First-principles data

InSb2S4F (space group C2/m, No. 12); r2SCAN + spin-orbit coupling; S (undoped, τ ∝ 1/DOS, 900 K): -761 μV/K
ZnAgAsO4 (space group I-4, No. 82); r2SCAN + spin-orbit coupling; S (undoped, τ ∝ 1/DOS, 900 K): -774 μV/K
In2Sr (space group P63/mmc, No. 194); r2SCAN + spin-orbit coupling (remark: The undoped crystal's own electrons and holes change the coefficient by 10 μV/K or more up to 10²⁰ per cm³ at 300 K, up to 10²⁰ at 600 K and up to 10²⁰ at 900 K, and the second set's often at heavier doping and lower temperature too. Those values, of which some even have their sign reversed, hang on the overlap, and on giving electrons and holes the same relaxation time. r2SCAN can close a real gap. HSE06 gives these bands no gap); S (undoped, τ ∝ 1/DOS, 300 K): 2 μV/K
CdBa2As2 (space group Cmc21, No. 36); r2SCAN + spin-orbit coupling (remark: The undoped crystal's own electrons and holes change the coefficient by 10 μV/K or more up to 10¹⁸ per cm³ at 900 K, and the second set's often at heavier doping and lower temperature too. Those values hang on the gap, and on giving electrons and holes the same relaxation time. r2SCAN usually makes a gap too narrow. HSE06 gives these bands a gap of 1.03 eV); S (undoped, τ ∝ 1/DOS, 600 K): -622 μV/K; S (undoped, τ ∝ 1/DOS, 900 K): -429 μV/K
Al2Sr3As4 (space group C2/c, No. 15); r2SCAN + spin-orbit coupling; S (undoped, τ ∝ 1/DOS, 900 K): 646 μV/K
AgAuF4 (space group I4/mcm); r2SCAN + spin-orbit coupling (remark: The undoped crystal's own electrons and holes change the coefficient by 10 μV/K or more up to 10¹⁹ per cm³ at 900 K, and the second set's often at heavier doping and lower temperature too. Those values hang on the gap, and on giving electrons and holes the same relaxation time. r2SCAN usually makes a gap too narrow. HSE06 gives these bands a gap of 2.66 eV; The holes are so heavy that they may hop rather than move in bands, which the calculation assumes); S (undoped, τ ∝ 1/DOS, 600 K): -956 μV/K; S (undoped, τ ∝ 1/DOS, 900 K): -634 μV/K
laitakarite (Bi4Se3); r2SCAN + spin-orbit coupling (remark: The undoped crystal's own electrons and holes change the coefficient by 10 μV/K or more up to 10²⁰ per cm³ at 300 K, up to 10²⁰ at 600 K and up to 10²¹ at 900 K, and the second set's often at heavier doping and lower temperature too. Those values, of which some even have their sign reversed, hang on the overlap, and on giving electrons and holes the same relaxation time. r2SCAN can close a real gap. HSE06 gives these bands no gap); S (undoped, τ ∝ 1/DOS, 300 K): 9 μV/K; S (undoped, τ ∝ 1/DOS, 600 K): 12 μV/K
Y2LaN3 (space group C2/m, No. 12); r2SCAN + spin-orbit coupling (remark: The undoped crystal's own electrons and holes change the coefficient by 10 μV/K or more up to 10¹⁸ per cm³ at 600 K and up to 10¹⁹ at 900 K, and the second set's often at heavier doping and lower temperature too. Those values, of which some even have their sign reversed, hang on the gap, and on giving electrons and holes the same relaxation time. r2SCAN usually makes a gap too narrow. HSE06 gives these bands a gap of 1.04 eV); S (undoped, τ ∝ 1/DOS, 300 K): -918 μV/K; S (undoped, τ ∝ 1/DOS, 600 K): -513 μV/K; S (undoped, τ ∝ 1/DOS, 900 K): -364 μV/K